| Formula | Symmetry | Case | Method | Result |
|---|---|---|---|---|
| orthorhombic C$_{5}$H$_{3}$I$_{2}$N | Fmm2, no. 42 | at a pressure of 2 GPa | HSE06+D3 | maximum first-shell I–neighbour separation r$_{max}$ 2.090 Å; volume change -14.79 % |
| monoclinic LiFeBr$_{2}$I$_{2}$ | C2, no. 5 | -1.5% (001) biaxial strain | HSE06 | maximum first-shell I–neighbour separation r$_{max}$ 2.807 Å; strain component in the direction normal to (001) 1.089 % |